Computed values

With HSE06 hybrid DFT, we obtain for Cu2Zn3O5 (R3m) a unit-cell volume (hexagonal axes, Z = 3) of 351.7 Å³ and a volume per atom of 11.72 Å³.

With r2SCAN+rVV10, we obtain for Cs2ThBr6 (Fm-3m) a unit-cell volume of 1372 Å³, a number of formula units Z of 4 and a volume per atom of 38.10 Å³.

With r2SCAN meta-GGA, we obtain for ordered In0.8Al0.2Sb0.6P0.4 (Cm) a volume of the conventional unit cell of 597.9 Å³, a number of atoms in the cell of 20 and a volume per atom of 29.90 Å³.

With DFT (PBEsol), we obtain for TaMoCo6 (P-6m2) a cell volume of 90.86 Å³ and a number of formula units Z of 1.